Computed values

Crystal & Space group & Method & Remark & Result \\
\hline
moganite (SiO$_{2}$) & - & rigid-ion Morse (force field) & doubtful & cell volume 434.7 Å³; number of atoms in the cell 36 \\
hexagonal MoP & P$\bar{6}$m2 & PBEsol+SOC & - & cell volume (2 atoms) 28.26 Å³; volume per atom 14.13 Å³ \\
hexagonal NiCl$_{2}$ & P6$_{3}$mc & rVV10 & - & cell volume 120.1 Å³; number of atoms in the cell 6; volume per atom 20.02 Å³ \\
orthorhombic Ga$_{3}$AlAs$_{4}$ & Amm2 & r²SCAN & - & cell volume 364.5 Å³; number of atoms in the cell 16 \\
triclinic LiMo$_{6}$Cl$_{13}$ & P$\bar{1}$ & r2SCAN+U & - & cell volume (Z = 2) 1068 Å³ \\
orthorhombic Sc$_{7}$Ni$_{2}$Te$_{2}$ & Imm2 & HSE & - & cell volume (22 atoms) 473.6 Å³; volume per atom 21.53 Å³ \\
hexagonal PtNi$_{5}$ & P$\bar{6}$m2 & HSE & doubtful: the cell isn't fully relaxed & cell volume (6 atoms) 74.21 Å³; volume per atom 12.37 Å³ \\
cubic LiMgPtPb & F$\bar{4}$3m & GGA-PBEsol & - & cell volume 283.1 Å³; number of atoms in the cell 16; volume per atom 17.70 Å³ \\
orthorhombic BaIn$_{2}$Bi & Cmcm & r2SCAN+rVV10 & - & cell volume (Z = 4) 521.0 Å³; volume per atom 32.56 Å³ \\
tetragonal Fe$_{3}$RhN & P4/mmm & r²SCAN & - & cell volume (Z = 1) 59.10 Å³; volume per atom 11.82 Å³ \\
trigonal Cs$_{2}$GeH$_{3}$ & P3m1 & r²SCAN & - & cell volume (Z = 1) 243.7 Å³; volume per atom 40.62 Å³ \\
Na5CuN2 & I4/mmm & GGA-PBEsol & - & cell volume (16 atoms) 367.2 Å³ \\
monoclinic Y$_{2}$TeSe$_{2}$ & C2/m & PET-MAD-S 1.6 (machine-learned potential) & - & cell volume (Z = 4) 619.9 Å³ \\
rhombohedral Cd$_{2}$SSe & R$\bar{3}$m & DFT-LDA & - & cell volume (hexagonal axes) 248.3 Å³; number of atoms in the cell 12 \\
AlSb2Te2Cl4 & P-1 & r2SCAN+rVV10 & - & cell volume 2203 Å³; number of atoms in the cell 72 \\
PtS & P42/mmc & r2SCAN+rVV10 & - & cell volume (Z = 2) 73.80 Å³ \\
HfAg3 & P63/mmc & PET-OMat-S (machine-learned potential) & - & cell volume (Z = 4) 302.2 Å³; volume per atom 18.89 Å³ \\
orthorhombic BN & Fmm2 & DFT-LDA & - & cell volume 69.94 Å³; number of atoms in the cell 8 \\
B2 CuPd & - & optB88-vdW & - & cell volume 27.75 Å³; number of atoms in the cell 2; volume per atom 13.88 Å³ \\
alpha-SnO & - & DFT-LDA & - & cell volume 67.78 Å³; number of atoms in the cell 4 \\
rhombohedral VMo$_{6}$ & R$\bar{3}$m & SevenNet-0 (machine-learned potential) & - & cell volume (hexagonal axes, Z = 3) 326.7 Å³ \\
trigonal InAl$_{2}$As$_{2}$Sb & P3m1 & PET-OMat-S (machine-learned potential) & - & cell volume (Z = 1) 165.8 Å³ \\
Al4P3Bi & I-42m & PBEsol+D3(BJ) & - & cell volume 355.6 Å³; number of formula units Z 2 \\
L12 Pt3Ag & Pm-3m & AM05 & - & cell volume (4 atoms) 60.77 Å³ \\
rhombohedral Ti$_{2}$Mo$_{3}$ & R$\bar{3}$m & MACE-MPA-0 (machine-learned potential) & - & cell volume (hexagonal axes) 238.8 Å³; number of formula units Z 3 \\
monoclinic RbEr(SeO$_{3}$)Cl$_{2}$ & P2$_{1}$/c & r²SCAN & - & cell volume (32 atoms) 758.1 Å³ \\
orthorhombic Cs$_{3}$MoS$_{4}$ & Pnma & r2SCAN+rVV10 & - & cell volume (Z = 4) 1103 Å³ \\
cubic Y$_{3}$AlBr$_{3}$ & Pm$\bar{3}$m & r2SCAN+rVV10 & - & cell volume 196.0 Å³; number of formula units Z 1; volume per atom 28.00 Å³ \\
tetragonal ScZrBi & I4/mmm & AM05 & - & cell volume (12 atoms) 281.3 Å³ \\
tetragonal SrYZn & I4/mmm & HSE & - & cell volume 398.7 Å³; number of formula units Z 4 \\
tetragonal CO$_{2}$ & P4$_{3}$2$_{1}$2 & PBE+D3(BJ) & - & cell volume (Z = 4) 91.82 Å³ \\
orthorhombic ScPb$_{2}$BiO$_{6}$ & Pmm2 & GGA-PBEsol & - & cell volume 144.6 Å³; number of formula units Z 1; volume per atom 14.46 Å³ \\